Simulation summary

Calculations on K3Fe2O4 (Fdd2) with r²SCAN+U yield a volume of the conventional unit cell (72 atoms) of 1147 Å³. With r²SCAN+U, we obtain for Bi₂Fe₂In₂O₉ (Pbam, No. 55) a cell volume (30 atoms) of 437.1 Å³ and a volume per atom of 14.57 Å³. With DFT-PBE, we obtain for HfZrTi₂O₈ (C2/m, No. 12) a unit-cell volume of 281.7 Å³ and a number of formula units Z of 2. Calculations on NbNiSi (Pnma, No. 62) with WC yield a volume of the unit cell (Z = 4) of 159.8 Å³ and a volume per atom of 13.32 Å³.